DFT results

Formula; Space group; Theory; Result
FeZrO₄; P1; r²SCAN+U; "unit cell volume 877.7 Å³; number of atoms in the cell 72"
Sr3AgVO6; R-3c; PBE+U; "unit cell volume (hexagonal axes) 949.1 Å³; number of formula units Z 6; volume per atom 14.38 Å³"